First-principles data

Ag5SiO4 (Pnnm) by r2SCAN → Ag 4d orbital occupancy per atom 9.9, DOS-weighted average of E − E_VBM over occupied Ag 4d states -2.79 eV, Si 3p orbital occupancy per atom 0.9, DOS-weighted average of E − E_VBM over occupied Si 3p states -5.00 eV, O 2p orbital occupancy per atom 5.1, DOS-weighted average of E − E_VBM over occupied O 2p states -3.58 eV
La5PtZn2 (Pbam) by r2SCAN → Zn 3d orbital occupancy per atom 9.9, centroid of the occupied Zn 3d PDOS (E_F = 0) -7.12 eV
V4Mo3Mn (P4/mmm) by r2SCAN → V 3d orbital occupancy per atom 3.9, centroid of the occupied V 3d PDOS (E_F = 0) -1.67 eV, Mo 4d orbital occupancy per atom 5.4, centroid of the occupied Mo 4d PDOS (E_F = 0) -2.19 eV, Mn 3d orbital occupancy per atom 5.8, centroid of the occupied Mn 3d PDOS (E_F = 0) -2.34 eV
SrLaSi3 (Cmcm) by r2SCAN → La 5d orbital occupancy per atom 2.3, centroid of the occupied La 5d PDOS (E_F = 0) -2.44 eV, La 4f orbital occupancy per atom 0.2, centroid of the occupied La 4f PDOS (E_F = 0) -1.32 eV, Si 3p orbital occupancy per atom 3.0, centroid of the occupied Si 3p PDOS (E_F = 0) -3.53 eV
Tl2CdI2Cl2 (I4/mmm) by r2SCAN+rVV10 → Tl 6s orbital occupancy per atom 2.0, DOS-weighted average of E − E_VBM over occupied Tl 6s states -3.50 eV, Tl 6p orbital occupancy per atom 0.8, Cd 4d orbital occupancy per atom 10, DOS-weighted average of E − E_VBM over occupied Cd 4d states -7.53 eV, I 5p orbital occupancy per atom 5.4
Pd3Au2Bi (P-3m1) by r2SCAN → Pd 4d orbital occupancy per atom 9.4, centroid of the occupied Pd 4d PDOS (E_F = 0) -2.65 eV, Au 5d orbital occupancy per atom 9.7, centroid of the occupied Au 5d PDOS (E_F = 0) -4.11 eV, Bi 6s orbital occupancy per atom 1.8, centroid of the occupied Bi 6s PDOS (E_F = 0) -11.17 eV
CrGePO (P4/nmm) by r2SCAN → P 3p orbital occupancy per atom 3.4, centroid of the occupied P 3p PDOS (E_F = 0) -4.73 eV, O 2p orbital occupancy per atom 5.1, centroid of the occupied O 2p PDOS (E_F = 0) -4.98 eV
Pd4B (I41/amd) by r2SCAN → Pd 4d orbital occupancy per atom 9.2, centroid of the occupied Pd 4d PDOS (E_F = 0) -2.84 eV, B 2p orbital occupancy per atom 2.2, centroid of the occupied B 2p PDOS (E_F = 0) -4.96 eV
Ti2CrIr2CuAl2 (P-4m2) by r2SCAN → Cu 3d orbital occupancy per atom 9.7, centroid of the occupied Cu 3d PDOS (E_F = 0) -3.57 eV, Al 3p orbital occupancy per atom 2.6, centroid of the occupied Al 3p PDOS (E_F = 0) -3.97 eV
Sr2N (R-3m) by r2SCAN+rVV10 → N 2p orbital occupancy per atom 4.8, centroid of the occupied N 2p PDOS (E_F = 0) -1.78 eV
TlYZnS3 (Cmcm) by r2SCAN → S 3p orbital occupancy per atom 4.9, DOS-weighted average of E − E_VBM over occupied S 3p states -2.11 eV
CaB2C (P42/mbc) by r2SCAN → B 2p orbital occupancy per atom 2.6, centroid of the occupied B 2p PDOS (E_F = 0) -4.24 eV, C 2p orbital occupancy per atom 3.5, centroid of the occupied C 2p PDOS (E_F = 0) -4.45 eV
NaCSO3Cl3·H2O (P21/c) by r2SCAN+rVV10 → Cl 3p orbital occupancy per atom 5.0, DOS-weighted average of E − E_VBM over occupied Cl 3p states -2.02 eV, O 2p orbital occupancy per atom 4.9, DOS-weighted average of E − E_VBM over occupied O 2p states -2.53 eV
Sc8NiGa3 (P63mc) by r2SCAN → Ga 4p orbital occupancy per atom 2.9, centroid of the occupied Ga 4p PDOS (E_F = 0) -2.13 eV
Zn3In4 (P6/mmm) by r2SCAN → Zn 3d orbital occupancy per atom 10, centroid of the occupied Zn 3d PDOS (E_F = 0) -7.80 eV, In 5s orbital occupancy per atom 1.4, centroid of the occupied In 5s PDOS (E_F = 0) -4.79 eV, In 5p orbital occupancy per atom 2.1, centroid of the occupied In 5p PDOS (E_F = 0) -3.77 eV
LaCu2Al9 (I41/amd) by r2SCAN → Al 3p orbital occupancy per atom 2.2, centroid of the occupied Al 3p PDOS (E_F = 0) -4.26 eV